Simulation summary

With r2SCAN, we obtain for Cu5Pd4Ti (P-1, triclinic) a mean atomic volume of 13.3 A^3/atom.
With r2SCAN with HSE06 band edges, we obtain for an O_i center in MoO6Te (R-3, rhombohedral) (equilibrated with the crystal's decomposition phases) a formation energy in the -2 charge state with the Fermi level at the valence band maximum of 8.49 eV.
Calculations on the (100) surface of Cr3Ga (Pm-3n) (ending in half a plane of Cr over Cr2Ga) with r2SCAN yield an E_vac − E_F of 4.25 eV.
Calculations on a (10-1) slab of Ca2Er3Te6 (C2/m, monoclinic) with r2SCAN+rVV10 yield a surface energy γ of 0.52 J/m².
Calculations on In2Al3As5 (I-4m2) with r2SCAN yield a lattice parameter along the a axis of 4.130 Å, a c lattice constant of 29.24 Å, a theoretical density of 4.562 g/cm3 and a nearest-neighbor distance averaged over all atoms of 2.501 Å.
Calculations on CsBrF4 (Immm) with r2SCAN yield an elastic constant C11 of 24.6 GPa, an elastic constant C12 of 8.6 GPa, an elastic constant C13 of 11.3 GPa, an elastic constant C22 of 31.1 GPa, an elastic constant C23 of 22.0 GPa and an elastic constant C33 of 48.4 GPa.
With PET-OMat-S (machine-learned potential), we obtain for Al3CoHf3PdPt (P-6, hexagonal) (remark: without LO-TO splitting) an ω_max(Γ) of 333 cm⁻¹.
With HSE06, we obtain for C15 Co2Nb (+1% isotropic strain within the (001) plane) a lowest Γ-point phonon frequency excluding acoustic modes (imaginary reported as negative) of -96.90 cm⁻¹.
Calculations on O3RuY (Pnma, orthorhombic) with r2SCAN yield a √⟨u²⟩ per Cartesian component for Y at 298 K of 0.068 Å, a √⟨u²⟩ per Cartesian component for Ru at 298 K of 0.055 Å and a √⟨u²⟩ per Cartesian component for O at 298 K of 0.075 Å.
With r2SCAN + SOC, we obtain for niobium dioxide (P2_1/c, monoclinic) a VB spin splitting of 0.00 meV, a spin-splitting parameter α of the valence band of 0.00 eV Å, a spin splitting Δ_CB of 0.00 meV and a coefficient α of the linear-in-k spin splitting in the conduction band of 0.00 eV Å.
With PBEsol, we obtain for a Hg_Li center in Li3Mg (Pm-3m, cubic) (1/24 substitution) a lattice parameter along the a axis of 4.277 Å, a doped-site bond distance d_avg, averaged over the 12 nearest neighbours of 2.956 Å and a relative change in mean atomic volume of -1.677 %.
Calculations on AgPo2Y (Fd-3m, cubic) with TASK yield a CBM effective mass of 0.27 m0.